Calculated properties

Mg2Pt9Ge (P4/mmm, No. 123) / r²SCAN / computed band-gap energy (incl. SOC) 0.00 eV
Zr6Sn2Si (P-62m, No. 189) / r²SCAN / computed band-gap energy (incl. SOC) 0.00 eV
IrCu5Al6 (Immm) / r²SCAN / computed band-gap energy (incl. SOC) 0.00 eV
Ti0.733Zr0.267S3 (P21/m, No. 11), random-alloy phase / HSE06 / computed band-gap energy (incl. SOC) 1.31 eV / computed E_g^dir 1.33 eV / computed bowing constant of the band gap 0.12 eV
Ca4AmN5 (I4/m) / r²SCAN / computed band-gap energy (incl. SOC) 0.00 eV
Na3Pu3VS8 (R-3m, No. 166) / r²SCAN / computed band-gap energy (incl. SOC) 0.00 eV
Ga12TeS11 (P31m, No. 157) / HSE06+D3 / computed band-gap energy (incl. SOC) 2.07 eV / crystal density 4.22 g/cm^3 / energy relative to competing phases 13 meV per atom
Mn2FeSn (Imm2, No. 44) / r²SCAN / computed band-gap energy (incl. SOC) 0.00 eV
CaIrZn3 (P4/nmm) / r²SCAN / computed band-gap energy (incl. SOC) 0.00 eV
W2IrPt (Pmm2, No. 25) / r²SCAN / computed band-gap energy (incl. SOC) 0.00 eV
La3AgAu2 (P4/mmm) / r²SCAN / computed band-gap energy (incl. SOC) 0.00 eV
SnS (P63mc, No. 186) / r2SCAN+rVV10 / computed band-gap energy (incl. SOC) 0.00 eV [lab value: SnS (phase not stated): band gap = 1.1 eV (indirect, bulk)]
AgAu3 (Cmmm) / r²SCAN / computed band-gap energy (incl. SOC) 0.00 eV
Sc0.1In0.9NbO4 (P2/c, No. 13), random-alloy phase / HSE06 / computed band-gap energy (incl. SOC) 4.83 eV / computed E_g^dir 4.98 eV / computed bowing constant of the band gap 0.64 eV
Ba8AgAu2N (Cmmm, No. 65) / r²SCAN / computed band-gap energy (incl. SOC) 0.00 eV
La4SnSe2S (Imma) / HSE06 / computed band-gap energy (incl. SOC) 0.00 eV
La2BiAs (P63/mmc, No. 194) / HSE06 / computed band-gap energy (incl. SOC) 0.00 eV
Zr3Te4S2 (P3m1, No. 156) / HSE06 / computed band-gap energy (incl. SOC) 0.00 eV
TiPt5 (Cmmm, No. 65) / r²SCAN / computed band-gap energy (incl. SOC) 0.00 eV
Cu0.125Ag0.875AlS2 (I-42d, No. 122), random-alloy phase / HSE06 / computed band-gap energy (incl. SOC) 2.98 eV
Ta2TeSe2 (C2/m, No. 12) / r2SCAN+rVV10 / computed band-gap energy (incl. SOC) 0.00 eV
shandite-type Pd3Pb2S2 / HSE06 / computed band-gap energy (incl. SOC) 0.00 eV
Zr2As2TeS (Imm2) / HSE06 / computed band-gap energy (incl. SOC) 0.00 eV
Y6Ga2Bi (Immm, No. 71) / r²SCAN / computed band-gap energy (incl. SOC) 0.00 eV